DFT results

Crystal  Symmetry  Case  Theory  Remark  Result
Fm-3m Cu(111)/P6<sub>3</sub>mc CdSe(0001)A, lattice match 2  -  -  r2SCAN+rVV10  this method failed a lab check: work of separation  work of separation 1.00 J/m²
cubic CaF<sub>2</sub>  -  Y–La defect pair (Y<sub>Ca</sub>–La<sub>Ca</sub>)  HSE06  the host may rearrange around La_Ca–Y_Ca(0); the host may rearrange around La_Ca–Y_Ca(-1)  transition level above valence band (0/-1) 8.57 eV; transition level below conduction band (0/-1) 0.88 eV
ZrSHCl  R3m  +2.4% uniaxial strain along [1-100]  PET-OMat-S+D3(BJ) (machine-learned potential)  -  volume 16.8 Å³ per atom
Mg<sub>2</sub>Mo<sub>4</sub>NiRh<sub>5</sub>  I4/mmm  +2% biaxial strain in the (001) plane, other dimensions held  PBEsol  doubtful  energy relative to the unstrained cell 16.27 meV/atom
α-Zn<sub>2</sub>V<sub>2</sub>O<sub>7</sub>  -  at 300 K  r²SCAN  -  frequency below which heat is carried (50%) 45 cm-1; frequency below which heat is carried (90%) 255 cm-1
Ca<sub>2</sub>Mg<sub>3</sub>Cu<sub>2</sub>Ga  Cm  -  r²SCAN  -  reflectance (450 nm) 64 %; reflectance (550 nm) 67 %; reflectance (633 nm) 70 %; reflectance (650 nm) 70 %
Mg<sub>2</sub>AuAl<sub>3</sub>  P6<sub>3</sub>/mmc  -  r²SCAN  -  absorption of a small sphere in water (400 to 700 nm) 8.5 μm²/μm³; absorption of a small sphere in water (700 to 1350 nm) 2.5 μm²/μm³
AlCrMoO<sub>6</sub>  P4<sub>2</sub>nm  at 600 K  r2SCAN+U  -  cubic forces at classical thermal displacements percent of harmonic 19; four phonon percent of heat carrying phonons scattering 7; tunnelling percent of conductivity 11